## Ga₂ZnGeO₆ in P6̄m2
MACE-MPA-0 (machine-learned potential) results
elastic stiffness constant C11: 212.4 GPa
elastic stiffness constant C12: 218.1 GPa
elastic stiffness constant C13: 52.47 GPa
elastic stiffness constant C33: 69.90 GPa
elastic stiffness constant C44: 43.13 GPa